Calculated properties

BaCrFeO₈Rb₂ (space group R3m)
functional: r²SCAN+U
unit cell volume (hexagonal axes): 644.3 Å³
number of atoms in the cell: 39

S₃Se₅Sn₄ (space group Cm)
functional: mBEEF
unit cell volume: 629.1 Å³
number of formula units Z: 2

Cd₃HgSe₃Te₂Zn (space group Cm)
functional: MACE-MPA-0+D3(BJ) (machine-learned potential)
unit cell volume: 597.8 Å³
number of formula units Z: 2

FePd₃ (space group P6₃/mmc)
functional: PET-OMat-S (machine-learned potential)
unit cell volume: 117.6 Å³
number of formula units Z: 2